Computed values

Formula & Method & Remark & Cahill-Pohl minimum thermal conductivity at 300 K [W/(m K)] & Cahill-Pohl minimum thermal conductivity at high temperature [W/(m K)] & Longitudinal speed of sound [km/s] & Transverse speed of sound [km/s] \\
\hline
amorphous Se-Ge (28 at.% Ge, balance Se) & r2SCAN+rVV10 & a learned potential made the glass; its conductivities tend to be high & 0.25 & 0.25 & 2.17 & 1.16 \\
amorphous Zr32Ge5Te63 oxide & r2SCAN+rVV10 & a learned potential made the glass & 0.66 & 0.70 & 3.67 & 2.05 \\
amorphous Ti-Nb-Ta-O (cation ratio Ti:Nb:Ta = 46:32:22) & r2SCAN+rVV10 & a learned potential made the glass & 0.96 & 1.1 & 5.14 & 2.78 \\
amorphous Te-Ga-Si-Sb (27 at.% Ga, 19 at.% Si and 8 at.% Sb, balance Te) & r2SCAN+rVV10 & a learned potential made the glass; its conductivities tend to be high & 0.35 & 0.36 & 2.93 & 1.68 \\
amorphous Y-Hf-Al-O (cation ratio Y:Hf:Al = 39:31:30) & r2SCAN+rVV10 & a learned potential made the glass & 0.99 & 1.1 & 5.31 & 2.82 \\
amorphous Ge-Se-Sb (36 at.% Se and 20 at.% Sb, balance Ge) & r2SCAN+rVV10 & a learned potential made the glass; its conductivities tend to be high & 0.38 & 0.38 & 2.97 & 1.66 \\
amorphous Si54Na30Al16 oxide & r2SCAN+rVV10 & a learned potential made the glass & 0.99 & 1.1 & 5.33 & 3.17 \\
amorphous Si$_{0.634}$B$_{0.085}$N$_{0.28}$:H (18 at.% H, 2.011 g/cm3) & r2SCAN+rVV10 & a learned potential made the glass & 1.1 & 1.4 & 7.16 & 4.25 \\
amorphous Ge47Si13Sb9Te31 & r2SCAN+rVV10 & a learned potential made the glass; its conductivities tend to be high & 0.39 & 0.40 & 3.15 & 1.80 \\
amorphous Si$_{0.165}$C$_{0.835}$:H (15 at.% H, 2.812 g/cm3) & r2SCAN+rVV10 & a learned potential made the glass; the glass is under strong stress & 1.9 & 3.8 & 12.1 & 7.10 \\
amorphous In-Si-O (cation ratio In:Si = 74:26) & r2SCAN+rVV10 & a learned potential made the glass & 0.91 & 1.0 & 5.01 & 2.52 \\
amorphous Te-Sb (15 at.% Sb, balance Te) & r2SCAN+rVV10 & a learned potential made the glass; its conductivities tend to be high & 0.22 & 0.23 & 2.18 & 1.13 \\